Simulation summary

We ran r²SCAN on La2Ir4CuSn3 in P-4m2 and found that its ħω_p is 3.25 eV, its √⟨v_F²⟩ is 4.02 ×10⁵ m/s, its electrical resistivity times electron MFP is 20.2 ×10⁻¹⁶ Ω m², its lowest free-carrier plasma energy is 2.30 eV, its ħω_p (max) is 3.63 eV and its ρλ product along the best axis is 16.7 ×10⁻¹⁶ Ω m².

We ran r2SCAN+rVV10 on PbHgO in P4/nmm and found that its ħω_p is 0.75 eV, its √⟨v_F²⟩ is 3.05 ×10⁵ m/s, its electrical resistivity times electron MFP is 338 ×10⁻¹⁶ Ω m², its lowest free-carrier plasma energy is 0.51 eV, its ħω_p (max) is 0.84 eV and its ρλ product along the best axis is 304 ×10⁻¹⁶ Ω m².

When Pt3V12Si in Pmmm is calculated with r²SCAN, the ħω_p is 2.27 eV, the √⟨v_F²⟩ is 1.52 ×10⁵ m/s, the electrical resistivity times electron MFP is 16.6 ×10⁻¹⁶ Ω m², the lowest free-carrier plasma energy is 1.91 eV, the ħω_p (max) is 2.45 eV and the ρλ product along the best axis is 14.5 ×10⁻¹⁶ Ω m².

When MnNi5Sb in P4/mmm is calculated with r²SCAN, the ħω_p is 3.92 eV, the √⟨v_F²⟩ is 3.47 ×10⁵ m/s, the electrical resistivity times electron MFP is 14.2 ×10⁻¹⁶ Ω m², the lowest free-carrier plasma energy is 3.86 eV, the ħω_p (max) is 4.03 eV and the ρλ product along the best axis is 14.2 ×10⁻¹⁶ Ω m².

When Zn6Au2La in P4/mmm is calculated with r²SCAN, the ħω_p is 6.34 eV, the √⟨v_F²⟩ is 9.48 ×10⁵ m/s, the electrical resistivity times electron MFP is 12.0 ×10⁻¹⁶ Ω m², the lowest free-carrier plasma energy is 4.44 eV, the ħω_p (max) is 7.10 eV and the ρλ product along the best axis is 9.57 ×10⁻¹⁶ Ω m².

When La6Ir3Au in P21/m is calculated with r²SCAN, the ħω_p is 1.79 eV, the √⟨v_F²⟩ is 2.49 ×10⁵ m/s, the electrical resistivity times electron MFP is 41.7 ×10⁻¹⁶ Ω m², the lowest free-carrier plasma energy is 1.59 eV, the ħω_p (max) is 2.01 eV and the ρλ product along the best axis is 34.0 ×10⁻¹⁶ Ω m².

When MgCaBa3 in Pm-3m is calculated with r²SCAN, the ħω_p is 1.61 eV, the √⟨v_F²⟩ is 2.40 ×10⁵ m/s, the electrical resistivity times electron MFP is 49.7 ×10⁻¹⁶ Ω m² and the transport spin polarisation is 36 %.

When PdRhTa6 in Pm-3 is calculated with r²SCAN, the ħω_p is 2.73 eV, the √⟨v_F²⟩ is 2.68 ×10⁵ m/s and the electrical resistivity times electron MFP is 19.9 ×10⁻¹⁶ Ω m².

When NiPtSe4 in P2/m is calculated with r2SCAN+rVV10, the ħω_p is 2.99 eV, the √⟨v_F²⟩ is 4.60 ×10⁵ m/s, the electrical resistivity times electron MFP is 27.3 ×10⁻¹⁶ Ω m², the lowest free-carrier plasma energy is 2.78 eV, the ħω_p (max) is 3.21 eV and the ρλ product along the best axis is 23.2 ×10⁻¹⁶ Ω m².

We ran r²SCAN on Ir3RhLa2 in R-3m and found that its ħω_p is 2.76 eV, its √⟨v_F²⟩ is 4.01 ×10⁵ m/s, its electrical resistivity times electron MFP is 26.7 ×10⁻¹⁶ Ω m², its lowest free-carrier plasma energy is 2.71 eV, its ħω_p (max) is 2.78 eV and its ρλ product along the best axis is 26.5 ×10⁻¹⁶ Ω m².

We ran r²SCAN on AgNiSb2 in P-3m1 and found that its ħω_p is 5.47 eV, its √⟨v_F²⟩ is 8.44 ×10⁵ m/s, its electrical resistivity times electron MFP is 14.4 ×10⁻¹⁶ Ω m², its lowest free-carrier plasma energy is 4.13 eV, its ħω_p (max) is 6.03 eV and its ρλ product along the best axis is 12.1 ×10⁻¹⁶ Ω m².

When Mg4GaSn2 in I4/mmm is calculated with r²SCAN, the ħω_p is 4.51 eV, the √⟨v_F²⟩ is 8.54 ×10⁵ m/s, the electrical resistivity times electron MFP is 22.7 ×10⁻¹⁶ Ω m², the lowest free-carrier plasma energy is 3.20 eV, the ħω_p (max) is 6.35 eV and the ρλ product along the best axis is 13.5 ×10⁻¹⁶ Ω m².

When MgTa3Fe8 in P3m1 is calculated with r²SCAN, the ħω_p is 2.71 eV, the √⟨v_F²⟩ is 2.35 ×10⁵ m/s, the electrical resistivity times electron MFP is 16.9 ×10⁻¹⁶ Ω m² and the transport spin polarisation is 19 %.

When Li6Mg3Tl in P21/m is calculated with r²SCAN, the ħω_p is 5.18 eV, the √⟨v_F²⟩ is 7.59 ×10⁵ m/s, the electrical resistivity times electron MFP is 14.7 ×10⁻¹⁶ Ω m², the lowest free-carrier plasma energy is 4.59 eV, the ħω_p (max) is 5.89 eV and the ρλ product along the best axis is 11.5 ×10⁻¹⁶ Ω m².

We ran r²SCAN on InPd4Sc5 in P4/mmm and found that its ħω_p is 5.27 eV, its √⟨v_F²⟩ is 5.73 ×10⁵ m/s, its electrical resistivity times electron MFP is 10.6 ×10⁻¹⁶ Ω m², its lowest free-carrier plasma energy is 4.75 eV, its ħω_p (max) is 5.52 eV and its ρλ product along the best axis is 9.64 ×10⁻¹⁶ Ω m².

When Pd3Ca2Sb in R-3m is calculated with r²SCAN, the ħω_p is 4.69 eV, the √⟨v_F²⟩ is 6.44 ×10⁵ m/s, the electrical resistivity times electron MFP is 15.6 ×10⁻¹⁶ Ω m², the lowest free-carrier plasma energy is 3.92 eV, the ħω_p (max) is 5.93 eV and the ρλ product along the best axis is 10.7 ×10⁻¹⁶ Ω m².

When ZnHgCsF6 in Imma is calculated with r²SCAN, the ħω_p is 1.43 eV, the √⟨v_F²⟩ is 2.21 ×10⁵ m/s, the electrical resistivity times electron MFP is 58.5 ×10⁻¹⁶ Ω m², the lowest free-carrier plasma energy is 1.37 eV, the ħω_p (max) is 1.52 eV and the ρλ product along the best axis is 53.9 ×10⁻¹⁶ Ω m².

We ran r²SCAN on La3Pd13B2 in P6/mmm and found that its ħω_p is 3.04 eV, its √⟨v_F²⟩ is 4.59 ×10⁵ m/s, its electrical resistivity times electron MFP is 25.4 ×10⁻¹⁶ Ω m², its lowest free-carrier plasma energy is 3.02 eV, its ħω_p (max) is 3.08 eV and its ρλ product along the best axis is 25.1 ×10⁻¹⁶ Ω m².

When Pd2AuAs in Cmcm is calculated with r²SCAN, the ħω_p is 4.10 eV, the √⟨v_F²⟩ is 6.16 ×10⁵ m/s, the electrical resistivity times electron MFP is 19.2 ×10⁻¹⁶ Ω m², the lowest free-carrier plasma energy is 3.59 eV, the ħω_p (max) is 4.60 eV and the ρλ product along the best axis is 17.2 ×10⁻¹⁶ Ω m².

We ran r²SCAN on InZn5Ti6 in Immm and found that its ħω_p is 4.47 eV, its √⟨v_F²⟩ is 5.22 ×10⁵ m/s, its electrical resistivity times electron MFP is 13.7 ×10⁻¹⁶ Ω m², its lowest free-carrier plasma energy is 3.19 eV, its ħω_p (max) is 5.18 eV and its ρλ product along the best axis is 10.2 ×10⁻¹⁶ Ω m².

We ran r²SCAN on PbCdLi2 in F-43m and found that its ħω_p is 2.91 eV, its √⟨v_F²⟩ is 7.87 ×10⁵ m/s and its electrical resistivity times electron MFP is 50.8 ×10⁻¹⁶ Ω m².

When Sc4Pd2Zn in R-3m is calculated with r²SCAN, the ħω_p is 3.01 eV, the √⟨v_F²⟩ is 3.43 ×10⁵ m/s, the electrical resistivity times electron MFP is 19.5 ×10⁻¹⁶ Ω m², the lowest free-carrier plasma energy is 2.91 eV, the ħω_p (max) is 3.18 eV and the ρλ product along the best axis is 16.8 ×10⁻¹⁶ Ω m².

We ran r²SCAN on GaMn4GeC2 in P-6m2 and found that its ħω_p is 2.91 eV, its √⟨v_F²⟩ is 3.72 ×10⁵ m/s, its electrical resistivity times electron MFP is 24.4 ×10⁻¹⁶ Ω m², its lowest free-carrier plasma energy is 2.18 eV, its ħω_p (max) is 3.22 eV and its ρλ product along the best axis is 20.4 ×10⁻¹⁶ Ω m².

We ran r²SCAN on GaLi in Fd-3m and found that its ħω_p is 2.15 eV, its √⟨v_F²⟩ is 5.15 ×10⁵ m/s and its electrical resistivity times electron MFP is 76.3 ×10⁻¹⁶ Ω m².

We ran r²SCAN on Pd2TiZr3 in P4mm and found that its ħω_p is 4.14 eV, its √⟨v_F²⟩ is 4.34 ×10⁵ m/s, its electrical resistivity times electron MFP is 13.2 ×10⁻¹⁶ Ω m², its lowest free-carrier plasma energy is 3.61 eV, its ħω_p (max) is 4.38 eV and its ρλ product along the best axis is 11.9 ×10⁻¹⁶ Ω m².

We ran r²SCAN on Nb2YO6 in C2/m and found that its ħω_p is 1.47 eV, its √⟨v_F²⟩ is 2.62 ×10⁵ m/s, its electrical resistivity times electron MFP is 61.6 ×10⁻¹⁶ Ω m², its lowest free-carrier plasma energy is 0.09 eV, its ħω_p (max) is 2.54 eV and its ρλ product along the best axis is 20.6 ×10⁻¹⁶ Ω m².

When LaZn2Ge2 in I4/mmm is calculated with r²SCAN, the ħω_p is 5.26 eV, the √⟨v_F²⟩ is 7.54 ×10⁵ m/s, the electrical resistivity times electron MFP is 14.2 ×10⁻¹⁶ Ω m², the lowest free-carrier plasma energy is 4.21 eV, the ħω_p (max) is 6.91 eV and the ρλ product along the best axis is 8.89 ×10⁻¹⁶ Ω m².

We ran r²SCAN on La2MgZn4Ga3 in P-4m2 and found that its ħω_p is 4.49 eV, its √⟨v_F²⟩ is 6.90 ×10⁵ m/s, its electrical resistivity times electron MFP is 17.5 ×10⁻¹⁶ Ω m², its lowest free-carrier plasma energy is 3.58 eV, its ħω_p (max) is 4.89 eV and its ρλ product along the best axis is 14.8 ×10⁻¹⁶ Ω m².

We ran r²SCAN on Y12Co6Te in Im-3 and found that its ħω_p is 1.30 eV, its √⟨v_F²⟩ is 1.70 ×10⁵ m/s, its electrical resistivity times electron MFP is 54.0 ×10⁻¹⁶ Ω m² and its transport spin polarisation is 80 %.

When ZnNi4La2Ge3 in P-4m2 is calculated with r²SCAN, the ħω_p is 3.78 eV, the √⟨v_F²⟩ is 4.14 ×10⁵ m/s, the electrical resistivity times electron MFP is 14.9 ×10⁻¹⁶ Ω m², the lowest free-carrier plasma energy is 2.97 eV, the ħω_p (max) is 4.13 eV and the ρλ product along the best axis is 12.4 ×10⁻¹⁶ Ω m².

When Ga2NiHf in Cmcm is calculated with r²SCAN, the ħω_p is 3.76 eV, the √⟨v_F²⟩ is 4.17 ×10⁵ m/s, the electrical resistivity times electron MFP is 16.9 ×10⁻¹⁶ Ω m², the lowest free-carrier plasma energy is 3.25 eV, the ħω_p (max) is 4.25 eV and the ρλ product along the best axis is 13.0 ×10⁻¹⁶ Ω m².

We ran r²SCAN on Cu9ZrHf2 in R-3m and found that its ħω_p is 3.57 eV, its √⟨v_F²⟩ is 3.14 ×10⁵ m/s, its electrical resistivity times electron MFP is 13.0 ×10⁻¹⁶ Ω m², its lowest free-carrier plasma energy is 3.01 eV, its ħω_p (max) is 3.82 eV and its ρλ product along the best axis is 10.8 ×10⁻¹⁶ Ω m².